{"compound": "orthorhombic Cd1 Ge1 P2", "space_group": "Pna21", "system": "bands: hse06, direction: fastest, kelvin: 600, field: 100, length: 50", "method": "ensemble Monte Carlo (on r2SCAN's valleys corrected by HSE06)", "remark": "with couplings borrowed from higher states, still rising where the simulation ends", "peak electron drift velocity at 600 K [10⁷ cm/s]": 0.42}